Compound & Symmetry & Functional & Main component V$_{zz}$ of the EFG tensor at Zn [×10²¹ V/m²] & EFG asymmetry (Zn) & abs(C$_Q$) for Zn [MHz] & Zn NQR frequency ν$_{NQR}$ (highest line) [MHz] \\
\hline
Y$_3$Zn$_2$Al$_4$ & C2/m & r2SCAN & 5.12 & 0.15 & 15.1 & 4.51 \\